Calculated properties

Calculations on O vacancy in La2Ti2O5S2 (I4/mmm) (site 8g at 0 0.5 0.09) with r²SCAN with HSE06 band edges (remark: further charges may be stable; By its imaginary polar vibration the perfect crystal would distort at 0 K, and these numbers are for the undistorted form) yield an emission linewidth at room temperature for hole capture by the +1 charge state of 0.54 eV. Calculations on LiO8 (C2) with DFT-HSE06 (remark: doubtful: it relaxed to a cell whose proportions differ from the given one's by over 8%) yield an atomic volume of 10.8 Å³/atom. Calculations on Al$_2$RuZr$_6$ (P$\bar{6}$2m) with DFT-r2SCAN yield a Zr-4d N(E$_F$) per eV per Zr atom of 1.14, a Ru-4d N(E$_F$) per eV per Ru atom of 0.47 and an Al-3p N(E$_F$) per eV per Al atom of 0.36. Calculations on WZnMg$_2$N$_4$ (I$\bar{4}$2m) with DFT-r2SCAN yield a Mg root mean square displacement (1D RMSD) at 0 K of 0.050 angstrom, a Zn root mean square displacement (1D RMSD) at 0 K of 0.042 angstrom, a W root mean square displacement (1D RMSD) at 0 K of 0.026 angstrom and a N root mean square displacement (1D RMSD) at 0 K of 0.052 angstrom. Calculations on Sn$_2$CrBa$_3$O$_9$ (C2/m) with r²SCAN+U yield a total magnetic moment per atom of 0.00 Bohr magnetons per atom. With DFT-r2SCAN, we obtain for Pb$_3$In$_8$ (C2/m) (remark: doubtful: the k-mesh, or the interpolation on it, may be too coarse) an average DOS within approximately ±0.4 eV of the Fermi level of 0.415 states/eV per atom. With DFT-HSE06, we obtain for Cu$_3$GeCl$_2$F$_6$ (C2/m) a max abs(m) in Cu atomic spheres of 0.58 μB. Calculations on Rh3SnB (P4/mbm) with DFT-r2SCAN yield an intensity reflection coefficient at 450 nm of 49 %, an intensity reflection coefficient at 550 nm of 58 %, an intensity reflection coefficient at 633 nm of 59 % and an intensity reflection coefficient at 650 nm of 59 %.